Simulation summary

Calculations on the (010) facet of orthorhombic Cs2PdAuO4 (Amm2, No. 38) (13.0 Å film) with HSE06 yield a density of states within about 0.2 eV of the Fermi energy of 0.298 states/eV per atom. Calculations on MnFe2Sn (Fm-3m) with HSE06 (remark: not the ground state) yield a density of states within about 0.2 eV of the Fermi energy of 0.741 states/eV per atom, a DOS spin polarization near E_F of -74.51 % and a largest local spin magnetic moment μ_spin of 3.936 Bohr magnetons. With r²SCAN, we obtain for orthorhombic Ag2CuMg (Pmm2, No. 25) a density of states within about 0.2 eV of the Fermi energy of 0.271 states/eV per atom, an average Fermi velocity of 10.93 10⁵ m/s, a polycrystalline shear modulus in the Voigt-Reuss-Hill approximation of 22.95 GPa, a Hill-averaged Young's modulus of 63.48 GPa, a ħω_p (directional average) of 8.040 eV and a (ρλ)_avg over directions of 9.218 10⁻¹⁶ Ω m². Calculations on tetragonal Hf2Ge (I4/mcm, No. 140) (+1.5% shear strain between [001] and [110]) with PBEsol yield a density of states within about 0.2 eV of the Fermi energy of 0.390 states/eV per atom, an energy relative to the unstrained structure of 1.565 meV atom⁻¹ and a shear stress τ of 1.776 GPa. With MN15-L, we obtain for tetragonal Ba2IrO4 (I4/mmm, No. 139) (+1% biaxial strain in the (001) plane) a density of states within about 0.2 eV of the Fermi energy of 0.518 states/eV per atom. Calculations on Sc3CoPt2 (P4/mmm) (at 4 GPa) with r2SCAN-L yield a density of states within about 0.2 eV of the Fermi energy of 0.465 states/eV per atom and a DOS spin polarization near E_F of 12.57 %. With PBEsol, we obtain for cubic NbMnPtAl (F-43m, No. 216) a density of states within about 0.2 eV of the Fermi energy of 0.892 states/eV per atom, an average Fermi velocity of 2.388 10⁵ m/s, a DOS spin polarization near E_F of 35.36 % and a largest local spin magnetic moment μ_spin of 0.608 Bohr magnetons. Calculations on Heusler TiPd2Sn (Fm-3m, No. 225) with PBEsol yield a density of states within about 0.2 eV of the Fermi energy of 0.618 states/eV per atom and an average Fermi velocity of 3.378 10⁵ m/s.